Calculated properties

Beryllium incorporated on the aluminum sublattice in InAlS3 [P6_1] was studied in the study of a defect (r2SCAN, along one configuration coordinate), where its width of the acceptor-related luminescence band at room temperature equals 0.46 eV and its total Huang-Rhys (HR) factor of the defect centre equals 16.8. Aluminum incorporated on the silicon sublattice in Be2SiS2Cl4 [Ibam] was studied in the study of a defect (r2SCAN+rVV10, along one configuration coordinate) (remark: relaxed again to a volume 9% smaller than its try's), where its width of the acceptor-related luminescence band at room temperature equals 0.44 eV and its total Huang-Rhys (HR) factor of the defect centre equals 12.5. Within the study of a defect (r2SCAN, along one configuration coordinate), nickel incorporated on the copper sublattice in AgCu2PS4 [Pmn2_1] is found to have a width of the acceptor-related luminescence band at room temperature of 0.26 eV and a total Huang-Rhys (HR) factor of the defect centre of 5.8.